Within r²SCAN+rVV10, monoclinic Cs2S4O13 (space group C2/c) is found to have an enthalpy of formation of -1.59 eV/atom. monoclinic C16H17NO4SZn (space group P21) was studied in r²SCAN+rVV10, where its calculated minimum direct band gap equals 2.54 eV.